Formula  Space group  System  Theory  Remark  Photon energy at which absorption reaches 1 per μm [eV]
CaC4O4  C2/m  gap: HSE06, wavelength: 589, thickness: 500  r2SCAN with independent particles and HSE06's gap, where absorption reaches 1 per μm  by direct transitions alone, 0.18 eV above the indirect gap  3.92
Zn<sub>2</sub>GaSbN<sub>4</sub>  Pmn2<sub>1</sub>  gap: HSE06, wavelength: 589, thickness: 500  r2SCAN+D4 with independent particles and HSE06's gap, where absorption reaches 1 per μm  -  1.90
3R-indium monoselenide  -  -  r2SCAN with independent particles and rev-vdW-DF2's gap, where absorption reaches 1 per μm  -  0.80
ZnInSbTe  Pmn2<sub>1</sub>  -  r2SCAN+rVV10 with independent particles and HSE06's gap, where absorption reaches 1 per μm  -  1.26